DFT results

Crystal & Space group & Theory & Result \\
\hline
MoCo$_{2}$Ni & #119 & r2SCAN & volume of the conventional unit cell (8 atoms) 93.50 Å³ \\
LaIrZn & #187 & TM & conventional cell volume (3 atoms) 64.23 Å³ \\
zinc-blende AlP & F-43m & LDA & unit cell volume (8 atoms) 160.7 Å³ \\
Mg$_{2}$Cu$_{3}$Sb & #166 & HSE06 & conventional cell volume (hexagonal axes, Z = 3) 302.3 Å³ \\
K$_{2}$TlPO$_{4}$ & #44 & r2SCAN & unit-cell volume 275.5 Å³; number of formula units Z 2 \\
SrTa$_{2}$N$_{4}$ & #63 & r2SCAN & cell volume V (Z = 4) 350.8 Å³ \\
NdPO4 & P21/c & r2SCAN & volume of the unit cell (Z = 4) 294.7 Å³ \\
Sn$_{2}$S$_{3}$Te & #166 & PBE & cell volume V (hexagonal axes) 978.2 Å³; number of formula units Z 6 \\
CaV$_{4}$O$_{9}$ & #85 & r²SCAN+U & volume of the unit cell (Z = 2) 345.5 Å³ \\
YRhO3 & R-3c & r2SCAN & volume of the conventional unit cell (hexagonal axes, Z = 6) 342.0 Å³ \\
C$_{5}$H$_{9}$NO$_{3}$S & #1 & rVV10 & volume of the unit cell (19 atoms) 172.9 Å³ \\
La$_{2}$AgIn & #225 & r2SCAN & volume of the unit cell (Z = 4) 477.3 Å³; volume per atom 29.83 Å³ \\
tetragonal zircon bismuth vanadate & - & PBEsol & volume of the unit cell (24 atoms) 341.7 Å³; volume per atom 14.24 Å³ \\
Ag$_{2}$In$_{2}$SO$_{3}$ & #6 & r2SCAN & unit-cell volume 127.2 Å³; number of atoms in the cell 8 \\
HgCdTe$_{2}$ & #160 & r²SCAN+D3(BJ)-ATM+SOC & conventional cell volume (hexagonal axes, 12 atoms) 416.3 Å³; volume per atom 34.69 Å³ \\
Y$_{3}$Zn$_{2}$CdIn$_{6}$ & #12 & r²SCAN+D3(BJ)-ATM & unit cell volume 541.9 Å³; number of formula units Z 2 \\
Cs$_{4}$BiSbCl$_{12}$ & #160 & r²SCAN+rVV10 & unit cell volume (hexagonal axes, Z = 3) 1706 Å³; volume per atom 31.59 Å³ \\
AlB$_{3}$N$_{4}$ & #215 & PBEsol & cell volume V (8 atoms) 55.76 Å³ \\
Ag2YInTe4 & I-4 & LDA & volume of the unit cell 532.5 Å³; number of formula units Z 2 \\
TaMoTe$_{4}$ & #31 & r²SCAN+D4 & unit-cell volume (12 atoms) 315.0 Å³; volume per atom 26.25 Å³ \\
Cs$_{2}$MgS$_{3}$ & #14 & r²SCAN+rVV10 & unit cell volume (24 atoms) 778.1 Å³ \\
MnFePtPd$_{5}$ & #47 & PBEsol & unit cell volume (Z = 1) 113.3 Å³ \\
K$_{2}$ThSnSeS$_{3}$ & #6 & r2SCAN & conventional cell volume (Z = 1) 232.0 Å³ \\
AgSrO$_{2}$ & #12 & r2SCAN & volume of the unit cell 246.6 Å³; number of atoms in the cell 16 \\
LaAlTa$_{2}$O$_{8}$ & #3 & HSE06 & unit-cell volume 144.9 Å³; number of formula units Z 1; volume per atom 12.08 Å³ \\
KLaTiO$_{4}$ & #129 & SevenNet-0 (machine-learned potential) & unit cell volume 204.1 Å³; number of atoms in the cell 14 \\
rutile-type zirconia & #136 & r2SCAN & unit cell volume 77.18 Å³; number of formula units Z 2 \\
CaCu5-type YCu$_{5}$ & - & PBEsol & cell volume (Z = 1) 85.88 Å³; volume per atom 14.31 Å³ \\
D022 tantalum trialuminide & - & r2SCAN & unit cell volume 124.8 Å³; number of atoms in the cell 8; volume per atom 15.60 Å³ \\
β-germanium telluride & - & LDA & conventional cell volume (8 atoms) 203.6 Å³ \\
Mo$_{7}$B$_{2}$ & #12 & r2SCAN & cell volume 242.8 Å³; number of formula units Z 2; volume per atom 13.49 Å³ \\
LuY$_{2}$AlO$_{6}$ & #14 & r2SCAN & volume of the conventional unit cell (20 atoms) 235.8 Å³ \\